Task: estimate the r²SCAN result for SnAg4Se5 (space group I4/m, #87).
Answer: cell volume V (Z = 2) 435.9 Å³

Task: estimate the r²SCAN result for CeCs2Cl6 (space group P-3m1, #164).
Answer: cell volume V (9 atoms) 299.4 Å³

Task: estimate the DFT-LDA result for ScTaCl8 (space group P2).
Answer: volume of the unit cell (10 atoms) 232.5 Å³

Q: What does PET-MAD-S 1.6 (machine-learned potential) give for IrLaYSr2 (space group P4/mmm, #123)?
A: The conventional cell volume is 192.8 Å³ and the number of atoms in the cell is 5.